We ran PET-MAD-S 1.6 (machine-learned potential) on 6H-ZnS and found that its conventional cell volume (12 atoms) is 235.0 Å³.
We ran r²SCAN+SOC on La2Pt2Mg in No. 12 and found that its volume of the unit cell (Z = 2) is 238.5 Å³ and its volume per atom is 23.85 Å³.
When Bi2Hf31Ti11O88 in No. 1 is calculated with r²SCAN, the unit cell volume (132 atoms) is 1459 Å³.
We ran r²SCAN on BaYPt4 in No. 166 and found that its unit cell volume (hexagonal axes, Z = 6) is 720.7 Å³.